{"compound": "(023) Ta3Nb8SbO28F4 surface", "space_group": "Cmmm", "method": "r2SCAN meta-GGA", "surface energy [J m-2]": 1.05}
{"compound": "Mg4Hg3Sn", "space_group": "P4/mmm", "system": "(111) surface", "method": "r2SCAN meta-GGA", "surface energy [J m-2]": 0.58}
{"compound": "strontium chromium fluoride SrCrF4", "space_group": "I4/mcm", "system": "(001) slab, terminated by a half-occupied layer of Cr, with 2 F beneath", "method": "r²SCAN+U", "surface energy [J m-2]": 0.61}
{"compound": "Rh-Au-Cu-Zn compound RhAuCuZn", "space_group": "F-43m", "system": "(110) slab, 8.5 Å film", "method": "r2SCAN meta-GGA", "surface energy [J m-2]": 1.52}